DFT results

trigonal Ca2YS3 [P-3m1] by MACE-MPA-0 (machine-learned potential) (remark: without LO-TO splitting) -> top zone-centre optical mode 271 cm^-1
fcc Au (100) grown on cubic BaZrO3 (100) by r2SCAN+rVV10 (remark: this method failed a lab check: work of separation) -> interface separation energy 1.19 J/m2